Simulation summary

[DFT (r2SCAN)] Hf2ZrRh (No. 123): unit cell volume (Z = 1) = 79.00 Å³, volume per atom = 19.75 Å³
[DFT (r2SCAN)] Pt6GeSi (I-42m): cell volume V = 240.3 Å³, number of formula units Z = 2
[rMS-RPBEl] SnTl2GeP4 (No. 42): conventional cell volume = 820.6 Å³, number of formula units Z = 4, volume per atom = 25.64 Å³
[DFT (PBEsol)] ZnMoF6 (No. 148): unit cell volume (hexagonal axes) = 325.9 Å³, number of atoms in the cell = 24